Crystal & Space group & Theory & Result \\
\hline
rock-salt LuSe & Fm$\bar{3}$m, #225 & HSE06 & volume of the conventional unit cell 177.6 Å³; number of atoms in the cell 8; volume per atom 22.20 Å³ \\
AuRhS$_{2}$ & R$\bar{3}$m, #166 & SevenNet-l3i5 (machine-learned potential) & volume of the unit cell (hexagonal axes) 235.7 Å³; number of atoms in the cell 12; volume per atom 19.64 Å³ \\
Ba$_{2}$CaAu & P4mm, #99 & r2SCAN & cell volume 166.4 Å³; number of atoms in the cell 4; volume per atom 41.59 Å³ \\
AgSnCl$_{3}$ & R$\bar{3}$, #148 & PET-MAD-S 1.6 (machine-learned potential) & conventional cell volume (hexagonal axes) 823.4 Å³; number of atoms in the cell 30 \\
K$_{15}$BaO(CN$_{2}$)$_{7}$(OH) & Cm, #8 & r2SCAN+rVV10 & cell volume (80 atoms) 1400 Å³ \\
Y$_{8}$Sc$_{23}$TcO$_{48}$ & P2, #3 & PBE0 & cell volume (80 atoms) 1004 Å³; volume per atom 12.55 Å³ \\
Cs$_{2}$Ba$_{3}$W$_{3}$Re$_{2}$O$_{20}$ & I4$_{1}$/a, #88 & r2SCAN & cell volume (Z = 4) 2198 Å³ \\
Ru$_{2}$Co$_{8}$Ni & C2/m, #12 & PET-OMat-S (machine-learned potential) & cell volume (22 atoms) 251.7 Å³ \\